DFT results

With SCAN, we obtain for Li3Sc(BO3)2 (P21/c) (element: Li) (remark: in a cell of 24 atoms, may include the filling of a band) an E_bind (least tightly bound Li atom) of 4.97 eV and a Li extraction potential at the weakest-binding occupied site of 4.97 V.